{"compound": "ZrNbWPd", "space_group": "Immm", "system": "+2% uniaxial strain along [010]", "method": "HSE06", "calculated band gap [eV]": 0.00}
{"compound": "CaPtAuAl2", "space_group": "Fmm2", "method": "PBEsol", "average volume per atom [Å3/atom]": 19.2}
{"compound": "Ti2NbZn3 (110) surface", "space_group": "P4/mmm", "system": "6.0 Å film", "method": "HSE06", "calculated band gap [eV]": 0.00}
{"compound": "La5NiAg4", "space_group": "P4/mmm", "method": "r²SCAN", "absorption cross section per particle volume (C_abs/V) for a small sphere immersed in water, 400 to 700 nm [μm²/μm³]": 23, "absorption cross section per particle volume (C_abs/V) for a small sphere immersed in water, 700 to 1350 nm [μm²/μm³]": 8.0}
{"compound": "Sc2S2Se", "space_group": "Immm", "system": "+3% shear strain between [001] and [100]", "method": "GLLB-SC", "calculated band gap [eV]": 2.58}
{"compound": "CuInW2O8", "space_group": "C2/c", "method": "r²SCAN", "C11 [GPa]": 204, "C12 [GPa]": 91.5, "C13 [GPa]": 114, "C22 [GPa]": 169, "C23 [GPa]": 104, "C33 [GPa]": 276}
{"compound": "K2BeSiS4", "space_group": "C2/c", "method": "r²SCAN", "heat of formation [eV per atom]": -1.26}
{"compound": "Li2AgAuI4", "space_group": "I-42m", "method": "r²SCAN+rVV10 shifted to the HSE06 gap", "refractive index for 589 nm light polarised normal to the c axis": 2.18, "refractive index at 589 nm for light polarized along c": 2.15}
{"compound": "NiRhTaO6", "space_group": "P42nm", "method": "r²SCAN+U", "average volume per atom [Å3/atom]": 10.8}
{"compound": "C28H18N4O4S4", "space_group": "P-1", "method": "r²SCAN+rVV10 shifted to the HSE06 gap", "calculated absorption threshold measured from the band-gap energy [eV]": 0.18, "direct optical absorption onset E_onset at 10 μm⁻¹ [eV]": 3.51, "coefficient of direct absorption for 589 nm light [per μm]": 2.2, "ideal solar conversion efficiency of a 0.5 micron thick PV cell without phonon-assisted absorption [%]": 11.9}
{"compound": "HgMg3S2Te2", "space_group": "P3m1", "method": "r²SCAN", "density ρ [g/cm³]": 4.341, "average nearest-neighbor distance ⟨dNN⟩ [Å]": 2.575, "a [Å]": 4.312, "unit-cell edge length c [Å]": 14.09, "Mg-site bond length averaged over the 4 nearest neighbours [Å]": 2.629}
{"compound": "BiRuS", "space_group": "P21/c", "method": "r²SCAN", "vibrational free energy at 50 K [meV/atom]": 38, "vibrational free energy at 100 K [meV/atom]": 35, "vibrational free energy at 200 K [meV/atom]": 19, "vibrational free energy at 298 K [meV/atom]": -8, "vibrational free energy at 600 K [meV/atom]": -129, "vibrational free energy at 1000 K [meV/atom]": -350}
{"compound": "rutile SnO2", "system": "at 600 K", "method": "r²SCAN", "phononic part of the thermal conductivity for heat flow along the crystallographic a axis [W/(m K)]": 17, "κ_lat (b axis) [W/(m K)]": 17, "κL,c [W/(m K)]": 26}
{"compound": "Ca3Mg2Ga4", "space_group": "C2/m", "method": "r²SCAN", "ħω_p [eV]": 3.48, "√⟨v_F²⟩ [×10⁵ m/s]": 5.42, "resistivity–mean free path product (ρλ) [×10⁻¹⁶ Ω m²]": 23.5, "ħω_p,min [eV]": 2.86, "maximum plasma energy ħω_p [eV]": 3.86, "product of bulk resistivity and mean free path (ρ0λ) along the optimal axis [×10⁻¹⁶ Ω m²]": 20.4}
{"compound": "MgCd4S4Te", "space_group": "I-4m2", "method": "MACE-MPA-0 (machine-learned potential)", "c44 [GPa]": 22.43, "Poisson's ratio (Voigt–Reuss–Hill average)": 0.360, "aggregate compressional wave velocity VP [km/s]": 3.909, "transverse acoustic velocity vT in polycrystalline form [km/s]": 1.826, "Debye temperature from elastic constants [K]": 202.8}
{"compound": "monoclinic HfO2", "system": "Mg_Hf–Y_Hf center", "method": "HSE06", "remark": "the host may rearrange around Mg_Hf–Y_Hf(+2); the host may rearrange around Mg_Hf(+1); the host may rearrange around Y_Hf(+1)", "complex binding energy (Mg_Hf⁺ + Y_Hf⁺ -> (Mg_Hf-Y_Hf)²⁺, positive means attraction) [eV]": 0.78}
{"compound": "Ca3Fe3N5 (10-1) surface", "space_group": "P-1", "system": "top layer Ca, then Fe", "method": "r²SCAN", "lowest empty surface level below the bottom of the conduction band [eV]": 0.62, "half the trace of the surface stress tensor (tensile positive) [N/m]": 1.8}
{"compound": "melt-quenched amorphous aluminum silicon yttrium oxynitride (Si/(Al+Si+Y) = 0.3, Y/(Al+Si+Y) = 0.18, N/(N+O) = 0.13)", "method": "r²SCAN+rVV10", "remark": "a learned potential made the glass", "ion-clamped dielectric constant": 3.02, "static permittivity εs": 10.0}
{"compound": "Ti6NbAlC4", "space_group": "P-6m2", "method": "PBEsol", "remark": "without LO-TO splitting", "highest Γ-point phonon frequency [cm-1]": 674}
{"compound": "LaGaSi2", "space_group": "P-3m1", "method": "PBEsol", "lowest zone-center optical phonon frequency (negative if imaginary) [cm-1]": 61.02}
{"compound": "VAu2", "space_group": "Immm", "method": "r²SCAN", "TN [K]": 397, "magnetic ordering temperature in the mean-field approximation [K]": 523, "θCW [K]": -773, "magnon bandwidth W [meV]": 145, "maximum magnon velocity [km/s]": 62}
{"compound": "half-Heusler TmNiSb", "system": "at 600 K", "method": "r²SCAN", "heat-carrier mean free path (median) [nm]": 20, "median vg of heat-carrying phonons [km/s]": 2.3, "median relaxation time of heat-carrying phonons [ps]": 8.1}
{"compound": "La6In2NF", "space_group": "Fm-3m", "method": "r²SCAN+rVV10", "imaginary part of the interband dielectric function at 3 eV": 6.2, "imaginary part of the interband dielectric function at 5 eV": 6.6}
{"compound": "CrHfCN", "space_group": "I-4m2", "system": "1 + 1 superlattice", "method": "SevenNet-l3i5 (machine-learned potential)", "average volume per atom [Å3/atom]": 10.6}
{"compound": "Cd6S4SeTe", "space_group": "Cm", "method": "PBEsol", "heat of formation [eV per atom]": -0.57}
{"compound": "Pd6Sb2P", "space_group": "P-62m", "method": "r²SCAN", "closest Pd–P contact distance [Å]": 2.47, "closest Pd–Sb contact distance [Å]": 2.66}
{"compound": "Li3NbO4", "space_group": "P2/c", "method": "r²SCAN", "single-axis rms displacement u_rms (Li, 0 K) [Å]": 0.090, "single-axis rms displacement u_rms (Nb, 0 K) [Å]": 0.034, "single-axis rms displacement u_rms (O, 0 K) [Å]": 0.055}
{"compound": "ZnInBr3", "space_group": "Pnma", "method": "r²SCAN+U, scaled to measurement", "r²SCAN+U emission energy Eem of Mn²⁺ [eV]": 1.88}
{"compound": "Y2MnC2", "space_group": "Pnma", "method": "r²SCAN", "closest Mn–C contact distance [Å]": 1.79, "closest Y–C contact distance [Å]": 2.44}
{"compound": "SrTl(111) [Pm-3m]/Ge2As2Te5(0001) [P-3m1]", "method": "r²SCAN+rVV10", "remark": "this method failed a lab check: work of separation", "ideal work of separation [J/m²]": 1.48}
{"compound": "Tl2Mo9S11", "space_group": "R-3", "method": "HSE06", "calculated band gap [eV]": 0.00}
{"compound": "Cu2InAlSe4", "space_group": "Fmm2", "method": "AK13", "median photon energy hν for optical transitions [eV]": 5.109}